Simulation summary

DFT-r2SCAN run on Fe0.733Ta0.267B in Cmcm, random alloy finished: cell volume per atom = 9.2 Å^3/atom